{"compound": "ScPt2Zn3", "space_group": "P6/mmm", "system": "neutral Zn-on-Pt antisite, 36-atom cell, from the pure elements", "method": "r2SCAN", "ΔEf [eV]": 0.93}
{"compound": "lithium magnesium indium oxide LiMgInO3", "space_group": "Imm2", "system": "(010) facet, thickness t = 8.6 Å", "method": "PBEsol", "surface IP [eV]": 5.47}